Calculated properties

Crystal & Space group & Theory & PBEsol frequency of the lowest zone-center optical mode (imaginary given as negative) [cm-1] & PBEsol wavenumber of the highest mode at q = 0 with no LO-TO correction [cm-1] & PBEsol frequency of the softest cell-doubling mode (negative values denote imaginary modes) [cm-1] & PBEsol minimum phonon frequency ω_min (negative if imaginary, otherwise set to 0) [cm-1] & ω_max (PBEsol phonons) [cm-1] \\
\hline
rhombohedral Cu4SrAs2 & R-3m, #166 & PBEsol, harmonic & 62 & 209 & -42 & -42 & 226 \\